Simulation summary

- SnAg2Te2S [Cmc2_1, #36]: r2SCAN+rVV10 field gradient Vzz (S) -10.7 ×10²¹ V/m², field gradient's asymmetry (S) 0.82, quadrupole coupling size (S) 17.9 MHz, highest NQR line (S) 9.90 MHz
- CuKRbF6 [P312, #149]: r²SCAN magnetisation 0.068 T
- MoMgKF6 [Imma, #74]: r2SCAN+U energy of formation -3.21 eV/atom
- Ni15Fe4Ti [P4/mmm, #123]: r2SCAN+DMFT at 600 K with a fixed double counting, paramagnetic, from the conductivity under 0.5 eV plasma energy of the conductivity under 0.5 eV by DMFT 4.63 eV
- CrB-type AlHf [Cmcm, #63]: r²SCAN percent change of axes for 1 percent of volume (a) 0.37, percent change of axes for 1 percent of volume (b) 0.33, percent change of axes for 1 percent of volume (c) 0.30
- IrPdO4 [I4_1md, #109]: r²SCAN net moment 0.00 μB/atom
- AlHf2O3 [Cmcm]: r²SCAN density 7.97 g/cm³, energy above competing phases 105 meV/atom, cohesive energy 7.01 eV/atom, states at Fermi level 0.12 per eV per atom
- Ba3P6O6N8 [P-3, #147]: r²SCAN electron mass (in the ab plane) 1.2 m_e, electron mass (along c) 1.5 m_e
- BiAu10Ba [Pmmm, #47]: r²SCAN quadrupole coupling size (Bi) 264 MHz, highest NQR line (Bi) 43.9 MHz
- half-Heusler PtTiGe: SCAN+rVV10 mean electron mass 0.57 m_e
- FeCuGa2 [P4/mmm], -1.2% uniaxial strain along [001]: DFT-LDA (remark: doubtful: it relaxed to a cell whose proportions differ from the given one's by over 8%) volume 11.9 Å³/atom
- Ir3RuLa2As4 [P-4m2, #115]: r²SCAN resistivity times mean free path along worst axis 48.3 ×10⁻¹⁶ Ω m²
- In2IrLa [Cmcm, #63]: r²SCAN states at the Fermi level 0.46 per eV per atom
- Ti4AlCO2 [P63/mmc]: r²SCAN shear modulus 123 GPa, Young's modulus 305 GPa, Poisson ratio 0.24, density 4.75 g/cm³, hydrostatic bulk modulus 193 GPa, universal anisotropy index 0.03
- Zn2SnCdTe4 [Fmm2, #42]: SevenNet-l3i5 (machine-learned potential) volume 34.9 Å³/atom
- TiSi3C4 [P-4m2, #115]: mBEEF calculated smallest direct gap 1.748 eV
- beta-NaFeO2-type zinc germanium dinitride, zinc vacancy, μi fixed by the host's decomposition phases: r2SCAN with HSE06 band edges formation energy with Fermi level at valence band top (charge +2) 4.38 eV, formation energy with Fermi level at valence band top (charge -1) 6.52 eV, formation energy with Fermi level at valence band top (charge -2) 7.98 eV
- Ru3Sc3Pa [R3m, #160], recoil-free γ-ray resonance absorption by ruthenium-99: r²SCAN isomer shift against Ru metal (Ru) -0.05 mm/s, quadrupole coupling (Ru) 1.12 mm/s, field gradient Vzz (Ru) 14.5 ×10²¹ V/m², field gradient's asymmetry (Ru) 0.21
- Nb2Ba4O9 [P-3m1, #164]: r²SCAN shear modulus 46.5 GPa, Young's modulus 118 GPa, Poisson ratio 0.27, density 5.74 g/cm³, hydrostatic bulk modulus 83.6 GPa, universal anisotropy index 0.15
- BiIn6Ca [Cmmm, #65]: r²SCAN permittivity at 633 nm (ε1) -29, permittivity at 633 nm (ε2) 21
- AlB2-type niobium diboride [P6/mmm, #191], (10-10) biaxial strain, ε = +0.8%: MS2 volume 9.3 Å³/atom
- ReDyNa2O6 [P2_1/c, #14]: HSE (remark: 4f levels left out) calculated least direct gap 3.20 eV
- NaMgF3 [Pnma]: HSE calculated band gap 9.41 eV
- bixbyite yttrium sesquioxide, interstitial boron diffusion, q = +3: RPA+ on r2SCAN's orbitals (remark: this method missed its lab check) migration barrier (in all three dimensions) 2.31 eV